When MgNi9In2 (R-3m) is calculated with r²SCAN, the cell volume V (hexagonal axes, Z = 3) is 466.6 Å³ and the volume per atom is 12.96 Å³.